Simulation summary

With r²SCAN, we obtain for Ta5Al3C (space group P63/mcm) a total spin moment of 0.00 μB per formula unit.
With r²SCAN, we obtain for Y4GeTe3 (space group Cmmm) a total spin moment of 0.00 μB per formula unit.
Calculations on CsCrON (space group Imma) with GGA-PBE yield a total spin moment of 0.00 μB per formula unit.
Calculations on CrNiAl2 (space group P4/mmm) with GGA-PBEsol (remark: other calculations of this phase find no net moment) yield a total spin moment of 2.03 μB per formula unit.
With r2SCAN+U, we obtain for LiTi₈O₁₆ (space group P1) a total spin moment of 1.0 μB per formula unit.
Calculations on Zr₅Pb (space group P6̄2m) with r²SCAN yield a total spin moment of 0.00 μB per formula unit.
With r2SCAN+rVV10, we obtain for Ag₂CdGeSe₄ (space group Pc) a total spin moment of 0.00 μB per formula unit.
Calculations on Lu₂SeS₂ (space group Pbcn) with r2SCAN+rVV10 yield a total spin moment of 0.00 μB per formula unit.
With r²SCAN, we obtain for Ac₂NiTiO₆ (space group R3̄) a total spin moment of 0.00 μB per formula unit.
Calculations on DyCo₂B₂ (space group I4/mmm) with r²SCAN (remark: 4f moments left out) yield a total spin moment of 0.00 μB per formula unit.
Calculations on MoTe₂ (molybdenum(IV) telluride) (space group R3m) with HSE06+D3 yield a total spin moment of 0.00 μB per formula unit.
Calculations on MgB3N3Se (space group P-1) with r²SCAN yield a total spin moment of 0.00 μB per formula unit.
Calculations on ZrCo₄Sn₆ (space group I4̄2m) with r²SCAN yield a total spin moment of 0.98 μB per formula unit.
With r2SCAN+rVV10, we obtain for Na4Ba2O (space group P-3m1) a total spin moment of 0.00 μB per formula unit.
With r²SCAN, we obtain for CaTi₂SnO₆ (space group Cmc2₁) a total spin moment of 0.00 μB per formula unit.
With r²SCAN, we obtain for SrAuAl₄Ge₂ (space group R3̄m) a total spin moment of 0.00 μB per formula unit.